Simulation summary

LDA run on NaBC (space group P63/mmc), -1.5% biaxial strain in the (0001) plane finished: lowest optical phonon at the zone centre (negative if imaginary) = 163.5 cm⁻¹
r²SCAN run on monoclinic Ti₈AlC₄ (space group #12), neutral Cᵢ, 26-atom cell finished: largest shift of a host atom = 0.265 Å
r²SCAN run on monoclinic LaAu₂In₃ (space group #12) finished: electrons per atom (filled shells, La 5d) = 2.2, band centre from the Fermi level (filled shells, La 5d) = -2.61 eV, electrons per atom (filled shells, La 4f) = 0.2, band centre from the Fermi level (filled shells, La 4f) = -1.83 eV, electrons per atom (filled shells, Au 5d) = 9.5, band centre from the Fermi level (filled shells, Au 5d) = -5.02 eV
GGA-PBEsol run on tetragonal Rh₂Pt (space group #139) (remark: without LO-TO splitting) finished: top optical phonon = 231 cm⁻¹